Calculated properties

LaYbO3 in Pnma by r2SCAN => effective density of states at the valence band edge at room temperature 4e+19 cm⁻³, energy offset ΔE to the next same-spin valence band 0.09 eV, absolute VBM↑–VBM↓ separation 0.55 eV